| Compound | Symmetry | System | observed | Method | Remark | Result |
|---|---|---|---|---|---|---|
| Ba2F4MoO3 | Cc | - | - | r²SCAN | - | elastic constant C11 97.1 GPa; elastic constant C12 47.5 GPa; elastic constant C13 45.5 GPa; elastic constant C22 93.4 GPa; elastic constant C23 48.7 GPa; elastic constant C33 109 GPa |
| Ba4NS | C2/m | - | - | r2SCAN+rVV10 | - | maximum ρλ over the transport axes 119 ×10⁻¹⁶ Ω m²; spin polarization of the current 17 % |
| CdZn3S3Te | Cm | - | - | OFR2 | - | V/N 22.6 Å^3/atom |
| BiTi (10-11) surface | P6_3/mmc | top layer half a layer of Ti, then Bi | - | r²SCAN | - | specific surface energy 0.60 J/m² |
| GaAl2Sb3 | Cc | O on Sb's site, site 4a at 0.12 0.25 0.88 | - | r2SCAN+rVV10 with HSE06 band edges | further charges may be stable | free-to-bound emission linewidth at room temperature (electron capture in charge state +1) 0.33 eV |
| Hf2ScZr5 | I4/mmm | - | - | r²SCAN | - | principal component of the electric field gradient at the scandium site 0.64 ×10²¹ V/m²; (V_xx − V_yy)/V_zz at the Sc site 0.00; unsigned quadrupole coupling constant (QCC) of Sc 3.42 MHz; highest Sc NQR frequency 0.734 MHz; principal component of the electric field gradient at the hafnium site -4.55 ×10²¹ V/m²; (V_xx − V_yy)/V_zz at the Hf site 0.79 |
| Sr2Al2SiO7 | P21 | - | - | r2SCAN shifted to the HSE06 gap | - | direct-transition absorption onset at α = 1 × 10⁴ cm⁻¹ 6.32 eV; theoretical absorption threshold measured from the band-gap energy 0.34 eV; direct-transition absorption onset at α = 10 × 10⁴ cm⁻¹ 7.53 eV; direct absorption coefficient at 589 nm 0.00 per μm; photovoltaic efficiency limit of a 0.5 μm film from direct optical transitions 0.0 % |
| AuSc | Pnma | - | - | r²SCAN | - | plasma energy ħω_p 2.88 eV; square root of the mean-square Fermi velocity 2.61 ×10⁵ m/s; ρ_0λ product 17.4 ×10⁻¹⁶ Ω m²; lowest plasma frequency ω_p 2.37 eV; largest intraband plasma frequency 3.26 eV; ρλ along the most favorable axis 15.2 ×10⁻¹⁶ Ω m² |
| Al2Hf2O7 | Fd-3m | - | - | GGA-PBEsol | - | theoretical band gap 3.06 eV |
| CaHAsO4·2H2O | Cc | - | density 2.725 g/cm³ (pharmacolite, measured specific gravity) | r2SCAN+rVV10 | - | E_hull 1 meV/atom; cohesion energy 4.22 eV per atom; mass per unit volume 2.84 g/cc |
| SSeZr | Pmn2_1 | - | - | r2SCAN+rVV10 | - | shear elastic modulus 20.2 GPa; Young's modulus E 50.6 GPa; negative ratio of transverse to axial strain 0.25; mass per unit volume 4.54 g/cc; bulk modulus of elasticity 27.2 GPa; universal elastic anisotropy (A_U) 7.2 |
| MgZrZn | P4/nmm | - | - | HSE | without LO-TO splitting | highest Γ-point phonon frequency 233 1/cm |
| C12H17Cl2N2O3Re | P1 | - | - | r2SCAN+rVV10 | - | CBM effective mass 14.00 m0 |
| MgTiCuZn | F-43m | - | - | AM05 | - | theoretical band gap 0.00 eV |
| Rb2ZrMo3O12 | C2/c | - | - | r²SCAN | - | V/N 18.4 Å^3/atom |
| 6H-BaCrO3 | - | - | - | r2SCAN+U | - | plasma energy ħω_p 0.64 eV; square root of the mean-square Fermi velocity 1.08 ×10⁵ m/s; ρ_0λ product 141 ×10⁻¹⁶ Ω m²; lowest plasma frequency ω_p 0.49 eV; largest intraband plasma frequency 0.86 eV; ρλ along the most favorable axis 84.6 ×10⁻¹⁶ Ω m² |